{"formula": "Pt(111) on YF3(010) (β-YF3 structure)", "xc": "r²SCAN+rVV10", "equilibrium interfacial distance d0 [Å]": 2.53}
{"formula": "Ba₂CuTe₄", "sg": "P4̄m2", "case": "wavelength: 633, thickness: 10", "xc": "r²SCAN, for the best-conducting or the mean polarisation", "energy of the first plasmon for the polarisation of highest conductivity or averaged over polarisations [eV]": 2.21}
{"formula": "quadruple perovskite DyCu₃Fe₄O₁₂", "sg": "Im3̄", "xc": "r²SCAN+U", "μ_net without 4f moments [μB per formula unit]": 0.00}
{"formula": "W₂Mo₄C₅Si", "sg": "P3m1", "xc": "OFR2", "DOS within ~0.4 eV of EF [states/eV per atom]": 0.339}
{"formula": "Sr3Ir4Si4", "sg": "I-43m", "xc": "DFT (r2SCAN)", "modulus of elasticity in shear [GPa]": 61.8, "modulus of elasticity [GPa]": 160, "Poisson ratio": 0.30, "mass per unit volume [g/cm3]": 8.79, "modulus of hydrostatic compression [GPa]": 132, "elastic anisotropy index Aᵁ": 0.06}
{"formula": "AuSn₄Sb₂", "sg": "C2/m", "case": "(100) slab, 11.9 Å film", "xc": "vdW-DF", "electron work function [eV]": 3.92}
{"formula": "CaLa4Si3O13", "sg": "P-3", "xc": "DFT (r2SCAN)", "net magnetic moment μ [μB per atom]": 0.00}
{"formula": "HfPtS₄", "sg": "P3̄m1", "case": "-2% biaxial strain in the (0001) plane", "xc": "DFT-LDA", "computed smallest direct gap [eV]": 1.033}
{"formula": "LuMoO₄", "sg": "C2/c", "case": "(110) slab, outermost layer LuO, subsurface O, from the bulk band edges", "xc": "hybrid DFT (HSE06)", "E_vac − E_CBM [eV]": 2.40}
{"formula": "Ag2PdF5", "sg": "C2/c", "xc": "hybrid DFT (HSE06)", "computed Eg (direct) [eV]": 2.76}
{"formula": "Ti11Se4", "sg": "C2/m", "xc": "DFT (r2SCAN)", "distance between the nearest titanium and selenium atoms [Å]": 2.51, "Ti–Ti nearest-neighbor distance [Å]": 2.69}
{"formula": "Cu2InGaSe2Te2", "sg": "C2", "case": "+1.5% biaxial strain in the (001) plane", "xc": "PET-OMAD-S (machine-learned potential)", "min. optical phonon freq. at Γ (imag. as negative) [cm⁻¹]": 53.29}
{"formula": "In₂GeTe", "sg": "I4̄2d", "case": "hole-type charge carriers", "xc": "r²SCAN + spin-orbit coupling", "remark": "The undoped crystal's own electrons and holes change the coefficient by 10 μV/K or more up to 10¹⁸ per cm³ at 300 K, up to 10¹⁹ at 600 K and up to 10¹⁹ at 900 K, and the second set's often at heavier doping and lower temperature too. Those values, of which some even have their sign reversed, hang on the gap, and on giving electrons and holes the same relaxation time. r2SCAN usually makes a gap too narrow. HSE06 gives these bands a gap of 0.36 eV", "thermoelectric power at 600 K and a carrier density of 1e+18 cm⁻³ [μV K⁻¹]": -48, "thermoelectric power at 600 K and a carrier density of 1e+19 cm⁻³ [μV K⁻¹]": 280, "thermoelectric power at 600 K and a carrier density of 1e+20 cm⁻³ [μV K⁻¹]": 180, "thermoelectric power at 600 K and a carrier density of 1e+21 cm⁻³ [μV K⁻¹]": 71}
{"formula": "SmMg₂Cu₉", "sg": "P6₃/mmc", "xc": "DFT (r2SCAN)", "ε2^inter(0.5 eV)": 174, "ε2^inter(0.75 eV)": 84, "ε2^inter(1 eV)": 46, "ε2^inter(1.25 eV)": 26, "ε2^inter(1.5 eV)": 15, "ε2^inter(2 eV)": 8.4}
{"formula": "Ta₈CoSi₃", "sg": "P422", "xc": "MACE-MPA-0 (machine-learned potential)", "ΔHf [eV atom⁻¹]": -0.51}
{"formula": "MgCd₂Se₂Te", "sg": "Imm2", "xc": "DFT (r2SCAN)", "computed smallest direct gap [eV]": 1.536}
{"formula": "NiSi₂ in contact with ZnS(001)", "xc": "DFT (r2SCAN)", "interfacial energy per unit area (γ_int) [J m⁻²]": 0.519}
{"formula": "WRh", "sg": "P4/mmm", "xc": "DFT (PBEsol)", "elastic Debye temperature θD [K]": 437.9}
{"formula": "La₂NiRuO₆", "sg": "P2₁/c", "xc": "r²SCAN+U", "site-projected magnetic moment of Ni [μ_B]": 1.66, "site-projected magnetic moment of Ru [μ_B]": -1.09}
{"formula": "alpha-quartz SiO2", "sg": "P3221", "case": "Ga on Si's site", "xc": "the study of a defect (r²SCAN, along one configuration coordinate)", "FWHM of the defect emission band at room temperature [eV]": 0.84, "defect Huang-Rhys factor S": 17.6}
{"formula": "Cs3RbAu2As2", "sg": "Pm", "xc": "r²SCAN+rVV10", "cesium 5p occupation number per atom": 6.0, "Cs 5p-band center vs. VBM (occupied states) [eV]": -9.90, "rubidium 4p occupation number per atom": 6.0, "Rb 4p-band center vs. VBM (occupied states) [eV]": -12.61, "gold 5d occupation number per atom": 9.7, "Au 5d-band center vs. VBM (occupied states) [eV]": -3.91}
{"formula": "Dy₃GaO₆", "sg": "Cmc2₁", "xc": "DFT (r2SCAN)", "piezoelectric coefficient d33 maximized over crystal orientation [pC/N]": 2.6, "largest piezoelectric shear constant d [pC/N]": 6.2, "absolute value of the hydrostatic piezoelectric charge coefficient [pC/N]": 0.1, "max. longitudinal piezo voltage constant g [mV m/N]": 21.3, "maximum k_t² [%]": 0.3}
{"formula": "Y₄Pt₂O", "sg": "P2₁/m", "xc": "DFT (r2SCAN)", "Re εr at 633 nm wavelength": -4.6, "ε″(633 nm)": 11}
{"formula": "Ag₃Zn", "sg": "I4/mmm", "xc": "hybrid DFT (HSE06)", "DOS within ~0.2 eV of EF [states/eV per atom]": 0.237, "mean carrier speed at the Fermi energy [10⁵ m/s]": 15.55}